Within HSE06 under pressure (with r2SCAN's cells and pressures), AgVF6 in No. 148 is found to have a HSE06 volume deformation potential of the minimum direct band gap of 0.94 eV.